Computed values

| compound | symmetry | theory | unscreened plasma energy of free electrons [eV] | least unscreened plasma energy over polarisations [eV] | lowest plasmon [eV] | sunlight absorbed by an opaque piece [%] | daylight through a 10 nm film [%] | width of hyperbolic range [eV] |
|---|---|---|---|---|---|---|---|---|
| LaRu2Sb2 | I4/mmm | r²SCAN | 3.55 | 2.71 | 13.99 | 51 | 29 | 0.00 |